Computed values

r2SCAN+rVV10 predicts that Cu$_2$MgSiS$_4$ (space group I$\bar{4}$2m) has a unit cell volume (16 atoms) of 294.2 Å³ and a volume per atom of 18.39 Å³.
BLYP predicts that ScIn$_3$GaN$_5$ (space group R3m) has a cell volume (hexagonal axes, 30 atoms) of 470.8 Å³.
r2SCAN predicts that LaAuAl$_3$ (space group I4mm) has a unit cell volume (10 atoms) of 208.5 Å³ and a volume per atom of 20.85 Å³.
vdW-DF2 predicts that AlB$_2$N$_3$ (space group P3m1) has a cell volume (Z = 1) of 46.40 Å³ and a volume per atom of 7.733 Å³.
PET-OMAD-S (machine-learned potential) predicts that Sc2InS (space group R3m) has a volume of the unit cell (hexagonal axes, Z = 3) of 243.3 Å³.
SevenNet-l3i5 (machine-learned potential) gives AlB$_2$As$_3$ (space group P3m1) a unit cell volume (6 atoms) of 98.37 Å³.
r2SCAN+rVV10 gives Na$_2$Ti(BO$_3$)$_2$ (space group R$\bar{3}$m) a cell volume V (hexagonal axes, 33 atoms) of 341.2 Å³ and a volume per atom of 10.34 Å³.
PBEsol predicts that AgCu6Ge (space group P-6m2) has a cell volume (8 atoms) of 99.57 Å³.
LDA gives tetragonal lead titanate (space group P4mm) a cell volume of 60.23 Å³ and a number of atoms in the cell of 5.
BLYP gives BaPdO$_3$ (space group P6$_3$mc) a unit cell volume of 164.6 Å³ and a number of atoms in the cell of 10.
r2SCAN gives YbZn$_2$P$_2$ (space group P$\bar{3}$m1) a unit cell volume of 91.80 Å³ and a number of atoms in the cell of 5.
PET-OMat-S (machine-learned potential) predicts that Y4FeRuNi2 (space group I4/mmm) has a unit cell volume (Z = 2) of 307.7 Å³.